First-principles data

## triclinic AgCuS4O10 (P-1)
HSE06+D3(BJ) results
computed band gap: 0.25 eV

## BaCu(SeO4)2 (P-1)
r²SCAN results
magnetic moment per atom: 0.00 μB/atom

## orthorhombic Co2RhIrZr4 (Amm2)
r²SCAN results
v_t (polycrystal): 2.460 km/s
θ_D^el: 318.4 K

## rhombohedral ZrCaN2 (R-3m)
HSE06+SOC results
Seebeck coefficient α at 900 K without doping: -289 μV/K

## Bi2Te2S/GeBi2Te4 bilayer
r2SCAN+rVV10 results
interfacial binding energy (E_b): 14.66 meV Å⁻²
vertical distance between the layers: 3.601 Å

## Sr7Al3N2 (Cmmm)
r²SCAN results
plasma frequency: 1.93 eV
Fermi velocity v_F (rms): 2.97 ×10⁵ m/s
ρ_0 × λ: 41.5 ×10⁻¹⁶ Ω m²
ω_p,min: 1.61 eV
largest principal plasma frequency: 2.19 eV
resistivity scaling figure of merit ρλ for the best axis: 32.2 ×10⁻¹⁶ Ω m²

## RbAuBr4 (P21/c), Sr on Rb's site, in equilibrium with the phases into which the crystal would decompose
r2SCAN+rVV10 with HSE06 band edges results
remark: further charges may be stable
energy of defect formation with the Fermi level at the gap centre: 0.38 eV

## NbP (001) on SrTiO3 (110)
r2SCAN+rVV10 with HSE06 band edges results
remark: this method failed a lab check: a barrier's change between two metals on one substrate
φ_Bp: 3.22 eV

## tetragonal AgCoBa2C (P4/mmm), external pressure of 3 GPa
HSE06 results
remark: without LO-TO splitting
ω_max(Γ): 652 cm^-1

## Ti4GaC2Bi (P-6m2)
r²SCAN results
formation energy per atom: -0.70 eV atom⁻¹

## rhombohedral UCd2PbO6 (R-3)
HSE06 results
computed minimum direct energy gap: 3.11 eV
computed E_g^SOC: 2.85 eV
computed lowest direct energy gap with spin–orbit effects: 2.94 eV

## GeTa3S6 (P63/mcm)
r²SCAN results
electronic density of states N(E_F) with SO coupling: 0.25 per eV per atom

## TlInZrSe3 (P21/m)
r2SCAN+rVV10 results
mean Bader charge on thallium atoms: 0.53 e
mean Bader charge on indium atoms: 0.64 e
mean Bader charge on zirconium atoms: 2.02 e
mean Bader charge on selenium atoms: -1.06 e

## rhombohedral ErTlSe2 (R-3m)
r2SCAN+rVV10 results
remark: 4f levels left out
ΔE_hull: 0.0 meV atom⁻¹
mass per unit volume: 7.88 g/cm³
formation enthalpy with spin-orbit coupling: -1.566 eV atom⁻¹
lab value: ErTlSe2 (monoclinic): density 7.56 g/cm³ (X-ray)

## monoclinic PdNb2Se2S4 (C2/m), T/K = 600
r2SCAN+rVV10 results
median phonon mean free path for heat conduction: 38 nm
median group velocity of heat-carrying phonons: 2.7 km/s
median lifetime of the phonons responsible for heat conduction: 12 ps

## orthorhombic MnCr5Ta6 (Immm)
r²SCAN results
resistivity–mean free path product along the worst axis: 9.77 ×10⁻¹⁶ Ω m²
current spin polarization: -24 %

## orthorhombic Y2CaH8 (Immm)
r2SCAN shifted to the HSE06 gap results
computed excess of the optical onset over the energy gap: 1.05 eV
photon energy hν at the 10 per micron onset of direct absorption: 2.53 eV
direct absorption coefficient at 589 nm: 0.00 per μm
η_max of an ideal 0.5 μm thick solar cell (direct transitions only): 7.1 %

## cubic GaRh2Li (Fm-3m)
r²SCAN results
electronic DOS at the Fermi energy: 0.52 per eV per atom

## triclinic CaFe(NO)(CN)5·4H2O (P-1)
r2SCAN+rVV10 results
second-order elastic constant C45: -0.8 GPa
second-order elastic constant C46: 0.8 GPa
second-order elastic constant C56: 3.9 GPa

## Si7C (P-43m)
r2SCAN+SOC results
remark: The undoped crystal's own electrons and holes change the coefficient by 10 μV/K or more up to 10²⁰ per cm³ at 300 K, up to 10²⁰ at 600 K and up to 10²⁰ at 900 K, and the second set's often at heavier doping and lower temperature too. Those values hang on the overlap, and on giving electrons and holes the same relaxation time. r2SCAN can close a real gap. HSE06 gives these bands a gap of 0.20 eV
Seebeck coefficient α at room temperature without doping: 39 μV/K
Seebeck coefficient α at 600 K without doping: 50 μV/K
Seebeck coefficient α at 900 K without doping: 53 μV/K

## orthorhombic Fr2N2O5 (Ima2)
r²SCAN results
ΔE_hull: 9 meV atom⁻¹
mass per unit volume: 5.02 g/cm³
formation enthalpy with spin-orbit coupling: -0.989 eV atom⁻¹

## trigonal YOF, free carriers (electrons)
HSE06+SOC results
maximum PF/τ at room temperature: 19 ×10¹⁰ W/(m K² s)
maximum PF/τ at 600 K: 35 ×10¹⁰ W/(m K² s)
maximum PF/τ at 900 K: 48 ×10¹⁰ W/(m K² s)

## cubic RuMn2Cr (Fm-3m)
r²SCAN results
plasma frequency: 2.53 eV
Fermi velocity v_F (rms): 3.10 ×10⁵ m/s
ρ_0 × λ: 26.0 ×10⁻¹⁶ Ω m²
current spin polarization: 30 %

## Ga4SnS7 (Pc)
r²SCAN results
hole effective mass at 23° from the a axis: 1.3 m_e
b-axis hole mass m_h,b: 1.6 m_e
hole effective mass along a direction 6° from [101]: 7.7 m_e